Simulation summary

## strontium orthoplumbate (Pbam, orthorhombic)
GGA-PBEsol results
conventional cell volume: 216.5 Å³
number of atoms in the cell: 14

## aluminum vanadate (C2/m, monoclinic)
r2SCAN-L results
volume of the unit cell: 255.5 Å³
number of atoms in the cell: 24

## HfNbO4 (P-4m2)
PET-OMat-S (machine-learned potential) results
cell volume V (6 atoms): 66.69 Å³
volume per atom: 11.12 Å³

## Zn5S3Se2 (R3m)
LDA results
unit cell volume (hexagonal axes): 595.9 Å³
number of formula units Z: 3

## La4Ti3O12 (R-3)
r2SCAN0 results
cell volume (hexagonal axes, Z = 3): 691.4 Å³

## ScHg2AgSe3S (Cm, monoclinic)
GGA-PBEsol results
unit-cell volume: 428.1 Å³
number of atoms in the cell: 16

## Zn3BeTe4 (P-43m, cubic)
PET-OMAD-S+D3(BJ) (machine-learned potential) results
cell volume V: 203.8 Å³
number of atoms in the cell: 8

## VGaSe4 (P1, triclinic)
PET-OMat-S (machine-learned potential) results
volume of the conventional unit cell (Z = 4): 517.4 Å³